Computed values

When ZnCaSe$_2$ in Pmn2$_1$, #31 is calculated with r2SCAN+rVV10, the r2SCAN-BTE κ$_l$ ∥ a at 300 K is 3.84 W/(m K), the r2SCAN lattice thermal conductivity κ$_L$ in the b direction at 300 K from the phonon Boltzmann equation is 2.45 W/(m K), the κ$_L$,c(300 K) from DFT (r2SCAN) + phonon BTE is 2.51 W/(m K), the phonon mean free path at which the normalized cumulative κ$_L$ reaches 0.5 (BTE with r2SCAN, T = 300 K) is 17.4 nm, the average LTC at 300 K excluding isotope scattering, from r2SCAN Boltzmann transport calculations is 2.98 W/(m K) and the r2SCAN BTE 4ph share of heat-carrying phonon scattering at T = 300 K is 9.0 %.